Calculated properties

Ca1 Cu1 Li1 S4 Si1 in P2₁/c, #14 | DFT-r2SCAN | optical permittivity ε_opt 5.10 | min ω_opt(Γ) 50 1/cm | maximum zone-center phonon frequency with LO-TO splitting 575 1/cm
Ba1 La2 S5 Zn1 in I4/mcm, #140 | DFT-r2SCAN | optical permittivity ε_opt 6.25 | ionic contribution to the dielectric constant 14.8 | index of refraction 2.50 | optical birefringence 0.044 | below-bandgap Fresnel reflectance 0.184 | electronic polarizability α_e 33.3 Å³ per formula unit
Ba2NdNbO6 in C2/m | DFT-HSE06 | optical permittivity ε_opt 4.24 | index of refraction 2.06 | optical birefringence 0.017 | below-bandgap Fresnel reflectance 0.120 | electronic polarizability α_e 19.7 Å³ per formula unit
MgInSb in Pnma | r2SCAN and r2SCAN+rVV10 | optical permittivity ε_opt 27.9 | ionic contribution to the dielectric constant 29.0 | index of refraction 5.28 | optical birefringence 1.203 | below-bandgap Fresnel reflectance 0.465 | electronic polarizability α_e 17.9 Å³ per formula unit
Ba2 S5 Sc1 Y1 in Cmc2₁, #36 | r2SCAN and r2SCAN+rVV10 | optical permittivity ε_opt 5.44 | ionic contribution to the dielectric constant 9.04 | index of refraction 2.33 | optical birefringence 0.110 | below-bandgap Fresnel reflectance 0.160 | electronic polarizability α_e 33.3 Å³ per formula unit
fluoro-tremolite Ca₂Mg₅Si₈O₂₂F₂ | DFT-r2SCAN | optical permittivity ε_opt 2.57 | ionic contribution to the dielectric constant 3.75 | index of refraction 1.60 | optical birefringence 0.025 | below-bandgap Fresnel reflectance 0.054 | electronic polarizability α_e 36.9 Å³ per formula unit; vs experiment: refractive index = 1.593 (fluor-tremolite, monoclinic, at 589 nm, middle principal value)
SiO2 in P6322 | DFT-r2SCAN (remark: has imaginary modes) | optical permittivity ε_opt 2.09 | index of refraction 1.45 | optical birefringence 0.004 | below-bandgap Fresnel reflectance 0.033 | electronic polarizability α_e 2.99 Å³ per formula unit | highest infrared-active longitudinal optical mode frequency 1290 1/cm; vs experiment: SiO2 (amorphous): electronic permittivity = 2.098 (extrapolated from visible refractive index, refractive index dispersion), refractive index = 1.46 (glass); SiO2 (quartz, P3121): size of the birefringence = 0.009 (approximate value)
Mg1 Sb1 in Pbca, #61 | DFT-HSE06 | optical permittivity ε_opt 12.3 | index of refraction 3.51 | optical birefringence 0.375 | below-bandgap Fresnel reflectance 0.310 | electronic polarizability α_e 10.7 Å³ per formula unit